Formula & Symmetry & Theory & Result \\
\hline
hexagonal AgCsS & P63/mmc, hexagonal & r²SCAN & cell volume V 177.5 Å³; number of formula units Z 2 \\
tetragonal scheelite NbLuO4 & - & SevenNet-l3i5 (machine-learned potential) & cell volume V (24 atoms) 291.7 Å³ \\